Computed values

rhombohedral BaGa₂Ni (R3̄m, No. 166)
functional: SevenNet-0 (machine-learned potential)
cell volume (hexagonal axes, Z = 3): 280.6 Å³

La2CdSe4 (Fd-3m)
functional: r2SCAN+rVV10
cell volume (56 atoms): 1793 Å³

triclinic BeHgMg₂S₃Te₃Zn₂ (P1, No. 1)
functional: r2SCAN
volume of the unit cell: 299.4 Å³
number of formula units Z: 1

Rb4Cu3CoF12 (Amm2)
functional: PBE+U
unit cell volume: 576.0 Å³
number of atoms in the cell: 40
volume per atom: 14.40 Å³

tetragonal Cr₂N₂NbW (P4mm, No. 99)
functional: PET-OMat-S (machine-learned potential)
cell volume V: 66.25 Å³
number of atoms in the cell: 6
volume per atom: 11.04 Å³

rhombohedral B₃N₅Sb₂ (R3m, No. 160)
functional: SevenNet-l3i5 (machine-learned potential)
unit cell volume (hexagonal axes, Z = 3): 304.9 Å³
volume per atom: 10.16 Å³

rhombohedral CdCl₂ (cadmium(II) chloride) (R3̄m, No. 166)
functional: optB88-vdW
cell volume V (hexagonal axes, 9 atoms): 225.6 Å³
volume per atom: 25.06 Å³

BiMnO3 (Pnma)
functional: r2SCAN+U
unit cell volume: 242.2 Å³
number of atoms in the cell: 20